First-principles data

Task: estimate the TM result for a two-dimensional structure of α-zirconium chloronitride (1 layer).
Answer: surface electron affinity 4.6 eV

Task: estimate the HSE06 result for ZnNiP4O12(001) surface in C2/c (outermost layer 2 O, subsurface O, from the bulk band edges).
Answer: surface electron affinity 4.4 eV

Task: estimate the r²SCAN result for Ba2CaMoO6(010) surface in C2/m (5.9 Å film) (remark: doubtful).
Answer: surface electron affinity 2.0 eV

Q: What does LDA give for Y3ScC2Se2(11-20) surface in P3m1 (9.1 Å film)?
A: The surface electron affinity is 3.9 eV.

Q: What does HSE06 give for a neutral I vacancy (next to 1 Ge and 2 Sr) in a sheet of SrGe2I6 (27-atom cell) (remark: doubtful)?
A: The electron affinity is 3.6 eV.

Q: What does HSE06 give for the (001) surface of monoclinic NiP2 in C2/c (ending in P over Ni, from the bulk band edges)?
A: The surface electron affinity is 4.7 eV.

Q: What does r²SCAN give for MgHg4Se5(100) surface in I-4m2 (4.3 Å film)?
A: The surface electron affinity is 4.2 eV.

Task: estimate the HSE06 result for a slab cut parallel to the (010) plane of Cd4ZnS5 (about 10 Å thick ({110} on the underlying cubic axes), with Te for the outermost S).
Answer: electron affinity 3.6 eV